formula  space group  theory  result
Pd2Ir2Co  I4/mmm  MACE-MPA-0 (machine-learned potential)  unit cell volume 140.9 Å³; number of atoms in the cell 10; volume per atom 14.09 Å³
rutile tin dioxide  P42/mnm  DFT (PBEsol)  cell volume 72.69 Å³; number of atoms in the cell 6
AuCa2O2I  R-3m  DFT (r2SCAN)  conventional cell volume (hexagonal axes, Z = 3) 388.5 Å³; volume per atom 21.59 Å³
GaScN2  Cm  DFT (PBEsol)  volume of the unit cell 249.6 Å³; number of formula units Z 6
magnesium metagermanate (MgGeO3)  P4mm  DFT-LDA  volume of the unit cell 54.89 Å³; number of atoms in the cell 5
1T-palladium disulfide  -  vdW-DF-cx  conventional cell volume 49.82 Å³; number of formula units Z 1
RhZrHf4  P4/mmm  hybrid DFT (HSE06)  volume of the conventional unit cell (Z = 1) 125.7 Å³
A15 Zr3Au  Pm-3n  PBE0  cell volume 166.6 Å³; number of atoms in the cell 8
CuNiSr2As2  P-6m2  AM05  unit cell volume (6 atoms) 129.0 Å³; volume per atom 21.50 Å³
Cu3Ca2SbO6  R-3c  DFT (r2SCAN)  cell volume V (hexagonal axes) 1023 Å³; number of atoms in the cell 72; volume per atom 14.21 Å³
cubic perovskite NbSrO3  Pm-3m  DFT-LDA  unit cell volume (5 atoms) 63.75 Å³
Al2InAs3  P3m1  r2SCANh  conventional cell volume (6 atoms) 147.0 Å³
CoAs2  P21/c  DFT (r2SCAN)  unit cell volume (12 atoms) 184.0 Å³
MgZnO2  P-4m2  DFT (PBE)  unit cell volume (4 atoms) 49.63 Å³; volume per atom 12.41 Å³
FeMnF4  Cmmm  DFT (PBEsol)  unit cell volume (12 atoms) 148.4 Å³; volume per atom 12.37 Å³
InNa2H5  P4/mmm  DFT (PBEsol)  unit-cell volume 115.8 Å³; number of formula units Z 1
Zn3Au  Pm-3m  DFT (PBEsol)  unit cell volume (4 atoms) 58.34 Å³
SnZnK7Rb  P3m1  DFT (r2SCAN)  volume of the conventional unit cell 638.0 Å³; number of atoms in the cell 10
Zn4Mg2Se5Te  Cm  PET-OMAD-S (machine-learned potential)  volume of the unit cell (Z = 2) 589.2 Å³
Sn2ZnPb3Te6  Amm2  DFT (PBEsol)  volume of the unit cell (Z = 2) 748.5 Å³; volume per atom 31.19 Å³
AlGa2N3  P-3m1  rev-vdW-DF2  cell volume (Z = 2) 186.7 Å³
yttrium indium oxide (YInO3)  Pnma  hybrid DFT (HSE06)  unit cell volume (Z = 4) 257.6 Å³
zinc metasilicate (ZnSiO3)  C2/m  MACE-MPA-0 (machine-learned potential)  conventional cell volume (Z = 4) 194.1 Å³; volume per atom 9.705 Å³
lithium sodium carbonate (NaLiCO3)  P-62m  HSE06+D3  unit-cell volume (Z = 3) 192.6 Å³